DFT results

1. C13H8BBr9N6Pd (space group P-1): r2SCAN+rVV10 unit cell volume (76 atoms) 1227 Å³
2. Ti2Cr2CN3 (space group P4/mmm, no. 123): r2SCAN unit cell volume (8 atoms) 74.40 Å³
3. ZrRhBi (space group F-43m): PET-OMat-S (machine-learned potential) unit cell volume 267.7 Å³, number of atoms in the cell 12
4. WNa3O4Cl (space group P4/nmm, no. 129): r2SCAN unit cell volume (18 atoms) 298.4 Å³
5. MgHgS2 (magnesium mercury sulfide) (space group Pmn21, no. 31): WC unit cell volume 189.2 Å³, number of formula units Z 2, volume per atom 23.65 Å³
6. hemimorphite (Zn4Si2O7(OH)2·H2O): r2SCAN unit cell volume 459.6 Å³, number of formula units Z 2
7. cubic perovskite BZO: MACE-MPA-0 (machine-learned potential) unit cell volume (5 atoms) 77.11 Å³, volume per atom 15.42 Å³
8. Al3GaPAs3 (space group R3m, no. 160): PET-OMAD-S (machine-learned potential) unit cell volume (hexagonal axes) 532.9 Å³, number of formula units Z 3, volume per atom 22.21 Å³
9. Ca2TiPbO6 (calcium titanium lead oxide) (space group Fm-3m, no. 225): MACE-MPA-0 (machine-learned potential) unit cell volume 540.6 Å³, number of formula units Z 4
10. ordered PbS0.25Se0.5Te0.25 (space group R3m, no. 160): LDA unit cell volume (hexagonal axes) 675.6 Å³, number of atoms in the cell 24
11. NaPaN2 (sodium protactinium nitride) (space group R-3m, no. 166): r2SCAN unit cell volume (hexagonal axes) 186.4 Å³, number of atoms in the cell 12
12. ScVO4 (space group Cmcm): PBEsol unit cell volume 309.6 Å³, number of atoms in the cell 24, volume per atom 12.90 Å³
13. AlVNAs (space group P3m1, no. 156): MACE-MPA-0 (machine-learned potential) (remark: doubtful: it relaxed to a cell whose proportions differ from the given one's by over 8%) unit cell volume (4 atoms) 62.20 Å³, volume per atom 15.55 Å³
14. Sr2GdMoO6 (strontium gadolinium molybdenum oxide) (space group P21/c, no. 14): r2SCAN+U unit cell volume 283.6 Å³, number of formula units Z 2
15. ordered Sn0.375Si0.125Ge0.5C (space group Fmm2, no. 42): PBEsol unit cell volume 837.3 Å³, number of atoms in the cell 64
16. Nb-Al compound NbAl (space group R-3m, no. 166): MACE-MPA-0 (machine-learned potential) unit cell volume (hexagonal axes) 105.5 Å³, number of formula units Z 3
17. In4PAs2Sb (space group P3m1): GFN1-xTB (tight binding) unit cell volume 233.0 Å³, number of formula units Z 1, volume per atom 29.13 Å³
18. K-Zn-Sn compound K2ZnSn (space group Cmcm, no. 63): HSE06 unit cell volume 581.4 Å³, number of formula units Z 4, volume per atom 36.34 Å³
19. Fe5Co3 (space group Im-3m): r2SCAN unit cell volume 182.6 Å³, number of atoms in the cell 16, volume per atom 11.41 Å³
20. ScNb3O9 (space group C2/c): PBE0 unit cell volume 978.6 Å³, number of atoms in the cell 52
21. Ni2NaGeAs (space group P4/nmm, no. 129): r2SCAN+rVV10 unit cell volume 157.1 Å³, number of formula units Z 2
22. In7AlSb8 (space group Amm2): HSE06 unit cell volume 1096 Å³, number of atoms in the cell 32
23. CsH3Cd2S2O10 (space group C2/m, no. 12): SevenNet-0 (machine-learned potential) (remark: doubtful: it relaxed to a cell whose proportions differ from the given one's by over 8%) unit cell volume 531.3 Å³, number of atoms in the cell 36
24. PbMgSeTe (space group P3m1): PBEsol unit cell volume 136.9 Å³, number of atoms in the cell 4